Simulation summary

Q: What does r2SCAN+rVV10, against HSE06's band edges give for Al on Si's site in SiSe2 (Ibam) (remark: relaxed again to a volume 8% smaller than its try's)?
A: The dopant acceptor level above the VBM is 0.64 eV and the min(ET − EV, EC − ET) for the deepest defect level is 0.64 eV.